{"compound": "LaMn6Sn4Ge2", "space_group": "P6/mmm", "method": "r2SCAN", "distance to the convex hull [meV atom⁻¹]": 53, "atomization energy per atom [eV per atom]": 3.62, "D(EF) [per eV per atom]": 0.65, "unrenormalized Sommerfeld coefficient γ0 [mJ/(mol K²)]": 20.0, "ρ_calc [g cm⁻³]": 7.17, "E_form (SOC) [eV per atom]": -0.229}
{"compound": "Ba₅In", "space_group": "C2/m, monoclinic", "method": "r2SCAN", "distance to the convex hull [meV atom⁻¹]": 24, "atomization energy per atom [eV per atom]": 2.31, "D(EF) [per eV per atom]": 0.89, "unrenormalized Sommerfeld coefficient γ0 [mJ/(mol K²)]": 12.60, "ρ_calc [g cm⁻³]": 3.88}
{"compound": "ZrNi₄Al", "space_group": "F4̄3m, cubic", "method": "r2SCAN", "distance to the convex hull [meV atom⁻¹]": 48, "atomization energy per atom [eV per atom]": 5.12, "D(EF) [per eV per atom]": 0.79, "unrenormalized Sommerfeld coefficient γ0 [mJ/(mol K²)]": 11.16, "ρ_calc [g cm⁻³]": 7.68}
{"compound": "Sr₄RhGa₃", "space_group": "Pmm2, orthorhombic", "method": "r2SCAN", "distance to the convex hull [meV atom⁻¹]": 43, "atomization energy per atom [eV per atom]": 3.12, "D(EF) [per eV per atom]": 0.62, "unrenormalized Sommerfeld coefficient γ0 [mJ/(mol K²)]": 11.68, "ρ_calc [g cm⁻³]": 4.61}
{"compound": "Li₈Rh₄O₁₁", "space_group": "P1, triclinic", "method": "r2SCAN", "distance to the convex hull [meV atom⁻¹]": 51, "atomization energy per atom [eV per atom]": 4.39, "D(EF) [per eV per atom]": 0.24, "unrenormalized Sommerfeld coefficient γ0 [mJ/(mol K²)]": 13.1, "ρ_calc [g cm⁻³]": 5.07}
{"compound": "FeCoPd2", "space_group": "P4/mmm", "method": "r2SCAN", "distance to the convex hull [meV atom⁻¹]": 68, "atomization energy per atom [eV per atom]": 4.48, "D(EF) [per eV per atom]": 0.44, "unrenormalized Sommerfeld coefficient γ0 [mJ/(mol K²)]": 4.12, "ρ_calc [g cm⁻³]": 10.13}
{"compound": "MgRhIr₂", "space_group": "Imma, orthorhombic", "method": "r2SCAN", "distance to the convex hull [meV atom⁻¹]": 50, "atomization energy per atom [eV per atom]": 5.59, "D(EF) [per eV per atom]": 0.77, "unrenormalized Sommerfeld coefficient γ0 [mJ/(mol K²)]": 7.24, "ρ_calc [g cm⁻³]": 14.84, "E_form (SOC) [eV per atom]": -0.245}
{"compound": "Mg2Rh5InSi2", "space_group": "P4/mbm", "method": "r2SCAN", "distance to the convex hull [meV atom⁻¹]": 6, "atomization energy per atom [eV per atom]": 4.98, "D(EF) [per eV per atom]": 0.29, "unrenormalized Sommerfeld coefficient γ0 [mJ/(mol K²)]": 6.9, "ρ_calc [g cm⁻³]": 7.98}